Formula  Space group  Functional  Remark  Result
Mo3C  Pnma  HISS  -  cell volume (Z = 4) 198.9 Å³; volume per atom 12.43 Å³
tetragonal FeMnNi₄Pt₂  P-4m2, #115  PET-OMat-S (machine-learned potential)  -  cell volume 100.1 Å³; number of formula units Z 1
Mo2Co3Pd3  Pmmm  MACE-MPA-0 (machine-learned potential)  -  cell volume 108.1 Å³; number of atoms in the cell 8
monoclinic Br₄Cl₂IrK₂  C2/m, #12  vdW-DF-cx  doubtful  cell volume (18 atoms) 503.0 Å³
tetragonal AlGeNa  P4/nmm, #129  WC  -  cell volume 127.9 Å³; number of formula units Z 2
monoclinic Ca₅NbO₆  C2/m, #12  PET-OMat-S (machine-learned potential)  -  cell volume (24 atoms) 326.7 Å³
triclinic Ge₃N₃Y  P1, #1  r2SCAN  -  cell volume 1105 Å³; number of formula units Z 10
PbSnS2  Pmc21  r²SCAN+rVV10  -  cell volume (8 atoms) 201.7 Å³; volume per atom 25.21 Å³
hexagonal GaN  P6₃/mmc, #194  GFN1-xTB (tight binding)  -  cell volume 45.25 Å³; number of atoms in the cell 4; volume per atom 11.31 Å³
tetragonal CoMoNiSi₆  I4mm, #107  PBE  -  cell volume 251.3 Å³; number of formula units Z 2
orthorhombic Na₂Rb₂Se₄Ti  C222, #21  BEEF-vdW  -  cell volume (18 atoms) 642.3 Å³; volume per atom 35.68 Å³
RhB  P63/mmc  HSE06  -  cell volume (Z = 2) 39.80 Å³; volume per atom 9.950 Å³
cubic CoMn  Pm-3m, #221  r2SCAN  -  cell volume (Z = 1) 22.92 Å³; volume per atom 11.46 Å³
cubic Si₂Sn  Fm-3m, #225  optB86b-vdW  -  cell volume 281.9 Å³; number of atoms in the cell 12
orthorhombic Co₃Pd  Pmmm, #47  PBEsol  -  cell volume (Z = 1) 46.33 Å³
orthorhombic HfNZr  Cmmm, #65  r²SCAN+SOC  -  cell volume (12 atoms) 188.8 Å³; volume per atom 15.73 Å³
cubic AlLaO₃  Pm-3m, #221  LDA  -  cell volume 52.44 Å³; number of atoms in the cell 5; volume per atom 10.49 Å³
Sr3Sn2O7  Cmc21  HSE06  -  cell volume 679.2 Å³; number of formula units Z 4; volume per atom 14.15 Å³
β-tin Ge  I4₁/amd, #141  PBEsol  -  cell volume 73.60 Å³; number of atoms in the cell 4
rhombohedral Cl₃PbRb  R3m, #160  r²SCAN+rVV10  -  cell volume (hexagonal axes) 535.9 Å³; number of atoms in the cell 15
rhombohedral Fe₁₇Sc₂  R-3m, #166  MACE-MPA-0 (machine-learned potential)  -  cell volume (hexagonal axes) 739.0 Å³; number of formula units Z 3; volume per atom 12.96 Å³
anhydrite (CaO₄S)  Cmcm, #63  r2SCAN  -  cell volume (Z = 4) 304.7 Å³
Mg3Pd2Al  Fd-3m  r2SCAN  -  cell volume (Z = 16) 1658 Å³
rhombohedral AuBa₃  R-3m, #166  r²SCAN+D4+SOC  -  cell volume (hexagonal axes, Z = 3) 650.9 Å³